DFT results

Within DFT-r2SCAN, MgCoAl3 (Pnma, No. 62) is found to have a permittivity at 633 nm (ε1) of -1.5 and a permittivity at 633 nm (ε2) of 23. Pd3PtIn4 (R-3m, No. 166) was studied in DFT-r2SCAN, where its permittivity at 633 nm (ε1) equals -2.9 and its permittivity at 633 nm (ε2) equals 6.1. Ba4CaAl5Sn (P-6m2, No. 187) was studied in DFT-r2SCAN, where its permittivity at 633 nm (ε1) equals 1.0 and its permittivity at 633 nm (ε2) equals 21. Within DFT-r2SCAN, Zr4C2SbSe (P-6m2, No. 187) is found to have a permittivity at 633 nm (ε1) of -0.56 and a permittivity at 633 nm (ε2) of 16. ZrTiAg4 (P4/mmm, No. 123) was studied in DFT-r2SCAN, where its permittivity at 633 nm (ε1) equals -2.0 and its permittivity at 633 nm (ε2) equals 20. HfZr2Ni (Cmcm, No. 63) was studied in DFT-r2SCAN, where its permittivity at 633 nm (ε1) equals -4.5 and its permittivity at 633 nm (ε2) equals 24. Within DFT-r2SCAN, La2Au2In3 (C2/m, No. 12) is found to have a permittivity at 633 nm (ε1) of -5.9 and a permittivity at 633 nm (ε2) of 19. Y2Ni (Pnma, No. 62) was studied in DFT-r2SCAN, where its permittivity at 633 nm (ε1) equals 1.4 and its permittivity at 633 nm (ε2) equals 19. SrAg2In5 (Immm, No. 71) was studied in DFT-r2SCAN, where its permittivity at 633 nm (ε1) equals -21 and its permittivity at 633 nm (ε2) equals 24. Sr2NiAsO6 (Fm-3m, No. 225) was studied in r2SCAN+U, where its permittivity at 633 nm (ε1) equals 2.3 and its permittivity at 633 nm (ε2) equals 0.26. Within DFT-r2SCAN, VCr2PtN (P4/mmm, No. 123) is found to have a permittivity at 633 nm (ε1) of 2.9 and a permittivity at 633 nm (ε2) of 23. Within DFT-r2SCAN, NiAuSn4 (P21/c, No. 14) is found to have a permittivity at 633 nm (ε1) of -14 and a permittivity at 633 nm (ε2) of 33. La2YCoBi (P4/mmm, No. 123) was studied in r2SCAN+rVV10, where its permittivity at 633 nm (ε1) equals 4.5 and its permittivity at 633 nm (ε2) equals 17. Within DFT-r2SCAN, Zr6RuGe2 (P-62m, No. 189) is found to have a permittivity at 633 nm (ε1) of -1.2 and a permittivity at 633 nm (ε2) of 18. GdFe2Si2 (I4/mmm, No. 139) was studied in DFT-r2SCAN, where its permittivity at 633 nm (ε1) equals 2.5 and its permittivity at 633 nm (ε2) equals 16. Y2ZrNiCu2Al3 (Amm2) was studied in DFT-r2SCAN, where its permittivity at 633 nm (ε1) equals 0.56 and its permittivity at 633 nm (ε2) equals 19.